First-principles data

DFT-r2SCAN run on Ba3 Pd2 Sr2 [C2/m, no. 12] finished: stiffness coefficient c11 = 25.3 GPa, stiffness coefficient c12 = 10.6 GPa, stiffness coefficient c13 = 6.0 GPa, stiffness coefficient c22 = 39.5 GPa, stiffness coefficient c23 = 11.4 GPa, stiffness coefficient c33 = 24.9 GPa